[HSE06] CCdNb2 in P6_3/mmc: D(E) averaged from about 0.2 eV below to about 0.2 eV above EF = 0.312 states/eV per atom
[MS2] AgHf2Pd3 in P4mm, uniaxial [001] strain of -0.5%: D(E) averaged from about 0.2 eV below to about 0.2 eV above EF = 0.378 states/eV per atom
[HSE12s] MoRu3Si2 in P4/mmm: D(E) averaged from about 0.2 eV below to about 0.2 eV above EF = 0.273 states/eV per atom
[rSCAN] CdCs2F6Na in Fm-3m, biaxially strained by +1.2% in the (001) plane: D(E) averaged from about 0.2 eV below to about 0.2 eV above EF = 0.873 states/eV per atom
[PBEsol] GaHfMo in I4mm: D(E) averaged from about 0.2 eV below to about 0.2 eV above EF = 0.975 states/eV per atom, average band velocity magnitude at EF = 2.444 10⁵ m/s, polycrystalline shear modulus in the Voigt-Reuss-Hill approximation = 70.32 GPa, modulus of elasticity (Hill average) = 184.8 GPa, single-crystal elastic constant C11 = 246.3 GPa, single-crystal elastic constant C12 = 141.1 GPa
[LDA] CoPd in Pmma, (001) biaxial strain, ε∥ = +3%, ε⊥ = 0: D(E) averaged from about 0.2 eV below to about 0.2 eV above EF = 1.223 states/eV per atom, average band velocity magnitude at EF = 2.449 10⁵ m/s, degree of spin polarisation around EF = -77.24 %, largest on-site spin moment = 1.877 μ_B, elastic strain energy = 35.32 meV atom⁻¹, avg. in-plane stress (+ = tension) = 13.70 GPa; vs experimental value: unstrained CoPd (phase not stated): ordered moment 2 μB (for Co, neutron diffraction)
[PBEsol] CrPd6Pt in P4/mmm: D(E) averaged from about 0.2 eV below to about 0.2 eV above EF = 1.449 states/eV per atom, degree of spin polarisation around EF = 38.16 %, polycrystalline shear modulus in the Voigt-Reuss-Hill approximation = 71.30 GPa, modulus of elasticity (Hill average) = 191.6 GPa, single-crystal elastic constant C11 = 333.6 GPa, single-crystal elastic constant C12 = 116.1 GPa
[r²SCAN] CN2NbZr2 in Imm2, cell parameters taken from HfZr2CN2: D(E) averaged from about 0.2 eV below to about 0.2 eV above EF = 0.318 states/eV per atom, ħω_p (directional average) = 6.177 eV, ρ0λ averaged over transport directions = 10.06 10⁻¹⁶ Ω m²
[optB86b-vdW] IrRh in P4/mmm: D(E) averaged from about 0.2 eV below to about 0.2 eV above EF = 1.141 states/eV per atom, average band velocity magnitude at EF = 5.805 10⁵ m/s, ħω_p (directional average) = 9.684 eV, ab-plane unscreened plasma frequency = 9.770 eV, c-axis Drude plasma frequency = 9.510 eV, ρ0λ averaged over transport directions = 3.696 10⁻¹⁶ Ω m²
[HSE06] Au2AgGa in I4/mmm: D(E) averaged from about 0.2 eV below to about 0.2 eV above EF = 0.290 states/eV per atom, average band velocity magnitude at EF = 12.13 10⁵ m/s
[r²SCAN] Cu2LaLiNi2 in P-3m1, biaxially strained by -1% in the (10-10) plane: D(E) averaged from about 0.2 eV below to about 0.2 eV above EF = 0.523 states/eV per atom, elastic strain energy = 1.103 meV atom⁻¹, avg. in-plane stress (+ = tension) = -1.021 GPa
[PBEsol] Cu2FePd in P4mm: D(E) averaged from about 0.2 eV below to about 0.2 eV above EF = 0.604 states/eV per atom, average band velocity magnitude at EF = 4.313 10⁵ m/s, degree of spin polarisation around EF = -43.01 %, largest on-site spin moment = 2.747 μ_B
[PBEsol+D3(BJ)] Ba2MgCd3Ge4 in C222, +1% biaxial strain in the (001) plane (remark: doubtful): D(E) averaged from about 0.2 eV below to about 0.2 eV above EF = 0.382 states/eV per atom
[LDA] hexagonal niobium diboride, strained +6.75% in shear between [1-100] and [11-20]: D(E) averaged from about 0.2 eV below to about 0.2 eV above EF = 0.344 states/eV per atom, average band velocity magnitude at EF = 8.032 10⁵ m/s
[r²SCAN] OsTa2 in P-3m1: D(E) averaged from about 0.2 eV below to about 0.2 eV above EF = 0.594 states/eV per atom, average band velocity magnitude at EF = 5.470 10⁵ m/s
[HSE06] Au2MgYZn2 in P-3m1: D(E) averaged from about 0.2 eV below to about 0.2 eV above EF = 0.388 states/eV per atom, polycrystalline shear modulus in the Voigt-Reuss-Hill approximation = 29.67 GPa, modulus of elasticity (Hill average) = 79.66 GPa, single-crystal elastic constant C11 = 154.9 GPa, single-crystal elastic constant C12 = 89.83 GPa, single-crystal elastic constant C13 = 50.96 GPa